Calculations on KPt2S3 (R-3m) (at 600 K) with r2SCAN yield a median speed (heat carriers along the best direction) of 1.8 km/s and a median lifetime (heat carriers along the best direction) of 6.9 ps.